Q: What does DFT (r2SCAN) give for Zr3TiN5 (Cm)?
A: The V/N is 12.5 Å3/atom.

Task: estimate the DFT-PBEsol result for TiAlB4 (P6/mmm) (1 + 1 superlattice).
Answer: V/N 8.5 Å3/atom